First-principles data

| Crystal | Space group | Case | Functional | Remark | Result |
|---|---|---|---|---|---|
| LaMg2H7 | P4_12_12, #92 | - | r2SCAN | - | 298 K rms displacement ⟨u_c²⟩^(1/2) of lanthanum atoms 0.075 Å; 298 K rms displacement ⟨u_⊥c²⟩^(1/2) of lanthanum atoms 0.072 Å; 298 K rms displacement ⟨u_c²⟩^(1/2) of magnesium atoms 0.101 Å; 298 K rms displacement ⟨u_⊥c²⟩^(1/2) of magnesium atoms 0.090 Å; 298 K rms displacement ⟨u_c²⟩^(1/2) of hydrogen atoms 0.154 Å; 298 K rms displacement ⟨u_⊥c²⟩^(1/2) of hydrogen atoms 0.150 Å |
| SrGe2Se3 | Immm | on the lattice of SrSn2Se3 | HSE06 | - | mean distance to the closest neighbouring atom 2.941 Å; average nearest-neighbor distance at the 6-coordinate Ge site 3.012 Å |
| ScZnGa | P-6m2 | - | r2SCAN | - | ΔE_f -0.57 eV per atom |
| TlPmGeS4 | P21/m | - | r2SCAN+rVV10 | - | electron DOS mass m_de 0.80 m₀; effective density of states in the conduction band at 300 K 1.8e+19 cm⁻³; E_CB2 − E_CB1 0.44 eV; effective hole mass 1.1 m₀; density-of-states mass m_d* for holes 1.7 m₀; effective density of states at the valence band edge at 300 K 5.8e+19 cm⁻³ |
| InB3N4 | P-43m, #215 | - | PBEsol | - | effective mass of electrons 0.93 m₀ |
| (210) inverse perovskite Ca3SnO surface | - | a half-occupied layer of CaSn termination above Ca2O | r2SCAN | - | surface energy per unit area 1.10 J m⁻² |
| LuH2Br | R-3m | - | r2SCAN+rVV10 | - | layer thickness d (between outermost atomic centres) 6.91 Å; monolayer strain on release from the crystal 0.0 %; d_interlayer (bulk) 10.15 Å; shortest interlayer contact distance d_min 3.86 Å |
| NbAgCu4 | F-43m, #216 | - | HSE06 | without LO-TO splitting | maximum zone-center phonon frequency (no LO-TO splitting) 342 cm^-1 |
| SrCuGa6 | P4/mmm, #123 | - | r2SCAN | - | d_NN(Ga–Ga) 2.48 Å; shortest Cu–Ga bond length 2.55 Å; shortest Sr–Ga bond length 3.34 Å |
| Mo4ReS8Se2 | Cm, #8 | nanosheet, N = 2 layers | r2SCAN+D3(BJ) | - | cleaving energy 0.48 J m⁻² |
| SrZnTeO5 | C2/c, #15 | - | r2SCAN | - | highest Γ-point phonon frequency of the simulation cell 792.4 cm^-1 |
| Bi2O(SO4)2 | P-1 | - | r2SCAN | - | bulk modulus B_0 43 GPa |